Simulation summary

r2SCAN+rVV10 run on R-3m Sb2Te3(0001) on R-3 MgPSe3(0001) finished: work per unit area to separate the interface into two free surfaces = 0.22 J m⁻², shortest film–substrate distance = 3.75 angstrom, interface dipole Δ = 0.04 eV
r2SCAN+rVV10 run on monoclinic Cu2SiS3(010)/antiperovskite Na3OCl(110) junction finished: work per unit area to separate the interface into two free surfaces = 0.33 J m⁻², shortest film–substrate distance = 2.73 angstrom, interface dipole Δ = 1.61 eV
r2SCAN+rVV10 run on rock-salt MgO(100)/hexagonal CuAlO2(10-10) junction finished: work per unit area to separate the interface into two free surfaces = 0.745 J m⁻², shortest film–substrate distance = 2.19 angstrom, interface dipole Δ = -0.198 eV
r2SCAN+rVV10 run on cubic VH2(111)/α-MoGe2(100) junction finished: work per unit area to separate the interface into two free surfaces = 1.88 J m⁻², shortest film–substrate distance = 1.89 angstrom, contact potential difference Φ(film) − Φ(substrate) = -0.34 eV
r2SCAN+rVV10 run on TiAl(101)/ThO2(110) interface (remark: this method failed a lab check: a work of adhesion's change between two substrates) finished: reversible work per unit area to separate the interface into two free surfaces = 1.26 J m⁻², effective work of adhesion min(W_sep, 2γ_metal) = 1.26 J m⁻², θc = 113 °
r2SCAN+rVV10 run on tetragonal LaCuOSe(100)/cubic SnTe(111) junction finished: work per unit area to separate the interface into two free surfaces = 0.70 J m⁻², shortest film–substrate distance = 2.19 angstrom, interface dipole Δ = -0.90 eV
r2SCAN+rVV10 run on hexagonal BN(0001)/orthorhombic ScAlN2(010) [wurtzite (10-10)] junction finished: work per unit area to separate the interface into two free surfaces = 0.668 J m⁻², shortest film–substrate distance = 1.62 angstrom, interface dipole Δ = 0.288 eV
r2SCAN+rVV10 run on tetragonal Si3Ge(210) [diamond structure (310)]/rhombohedral RbHoO2(10-11) junction finished: work per unit area to separate the interface into two free surfaces = 1.44 J m⁻², shortest film–substrate distance = 1.69 angstrom, interface dipole Δ = 4.67 eV
r2SCAN+rVV10 run on perovskite KTaO3(110)/orthorhombic LaCrO3(100) junction finished: work per unit area to separate the interface into two free surfaces = 3.32 J m⁻², shortest film–substrate distance = 1.96 angstrom, interface dipole Δ = -1.08 eV
r2SCAN+rVV10 run on Pb(111)/YF3(111) interface (remark: this method failed a lab check: a work of adhesion's change between two substrates) finished: reversible work per unit area to separate the interface into two free surfaces = 0.330 J m⁻², effective work of adhesion min(W_sep, 2γ_metal) = 0.329 J m⁻², θc = 107 °
r2SCAN+rVV10 run on tetragonal Si3Ge(110) [diamond structure (100)]/tetragonal Ba2OTe(001) junction finished: work per unit area to separate the interface into two free surfaces = 0.593 J m⁻², shortest film–substrate distance = 2.61 angstrom, interface dipole Δ = 1.71 eV
r2SCAN+rVV10 run on monoclinic TaSb2(10-1)/CaFe2O4-type SrIn2O4(100) junction (remark: this method failed a lab check: work of separation) finished: work per unit area to separate the interface into two free surfaces = 1.16 J m⁻²
r2SCAN+rVV10 run on Sb(0001)/ScN(001) interface (remark: this method failed its lab check) finished: reversible work per unit area to separate the interface into two free surfaces = 0.45 J m⁻², effective work of adhesion min(W_sep, 2γ_metal) = 0.45 J m⁻², θc = 60 °
r2SCAN+rVV10 run on cubic TiC(100)/fcc Cu(100) junction, fit 3 finished: work per unit area to separate the interface into two free surfaces = 2.71 J m⁻², shortest film–substrate distance = 1.95 angstrom, contact potential difference Φ(film) − Φ(substrate) = 0.00495 eV
r2SCAN+rVV10 run on cubic LaSn3(110)/tetragonal Hf3Ge2(111) junction, fit 2 finished: work per unit area to separate the interface into two free surfaces = 2.37 J m⁻², shortest film–substrate distance = 2.69 angstrom, contact potential difference Φ(film) − Φ(substrate) = 0.385 eV
r2SCAN+rVV10 run on cubic ZrO2(110)/monoclinic Nb2O5(100) junction finished: work per unit area to separate the interface into two free surfaces = 2.15 J m⁻², shortest film–substrate distance = 1.93 angstrom, interface dipole Δ = -2.77 eV
r2SCAN+rVV10 run on α-Al(111)/rhombohedral Bi2Se3(0001) junction (remark: this method failed a lab check: work of separation) finished: work per unit area to separate the interface into two free surfaces = 0.501 J m⁻²
r2SCAN+rVV10 run on trigonal La2O3(0001)/TiSi2-type RuAl2(001) junction finished: work per unit area to separate the interface into two free surfaces = 1.33 J m⁻², shortest film–substrate distance = 1.92 angstrom, interface dipole Δ = -1.87 eV
r2SCAN+rVV10 run on Td-TaIrTe4(001)/fcc Au(111) junction finished: work per unit area to separate the interface into two free surfaces = 0.827 J m⁻², shortest film–substrate distance = 2.81 angstrom, contact potential difference Φ(film) − Φ(substrate) = -0.808 eV
r2SCAN+rVV10 run on Hf(0001)/LiYF4(101) interface (remark: this method failed a lab check: a work of adhesion's change between two substrates) finished: reversible work per unit area to separate the interface into two free surfaces = 0.820 J m⁻², effective work of adhesion min(W_sep, 2γ_metal) = 0.820 J m⁻², θc = 128 °
r2SCAN+rVV10 run on trigonal La2O3(0001)/trigonal BaZnO2(10-10) junction finished: work per unit area to separate the interface into two free surfaces = 1.19 J m⁻², shortest film–substrate distance = 1.94 angstrom, interface dipole Δ = -0.23 eV
r2SCAN+rVV10 run on hexagonal Zr(0001)/antifluorite Li2O(111) junction (remark: this method failed a lab check: work of separation) finished: work per unit area to separate the interface into two free surfaces = 0.90 J m⁻²
r2SCAN+rVV10 run on cubic ZrRh3(100)/hexagonal InN(10-10) junction (remark: this method failed a lab check: work of separation) finished: work per unit area to separate the interface into two free surfaces = 2.91 J m⁻²
r2SCAN+rVV10 run on monoclinic CuAl(001)/body-centered tetragonal In(101) junction finished: work per unit area to separate the interface into two free surfaces = 2.07 J m⁻², shortest film–substrate distance = 2.58 angstrom, contact potential difference Φ(film) − Φ(substrate) = 0.51 eV